DFT results

## Zr2NiIr (space group Pmn21)
r²SCAN results
calculated band gap: 0.0 eV

## Al4Cd3ZnAs4O4 (space group P1, No. 1)
HSE results
volume: 18 Å³/atom

## Ga3IrScY2Ge2 (space group Amm2, No. 38)
r²SCAN results
elastic constant (C11): 212 GPa
elastic constant (C12): 73.9 GPa
elastic constant (C13): 63.2 GPa
elastic constant (C22): 156 GPa
elastic constant (C23): 62.4 GPa
elastic constant (C33): 168 GPa

## In2Ba2O5 (space group I-42m, No. 121)
r²SCAN results
remark: signs depend on the cell's orientation
electrons' part of the Pockels coefficient (r63): -2.05 pm/V
electrons' part of the Pockels coefficient (r41): -2.11 pm/V